First-principles data

C$_{19}$H$_{18}$O$_3$ in No. 2 by r²SCAN+rVV10 -> m$_e$* 15.00 mₑ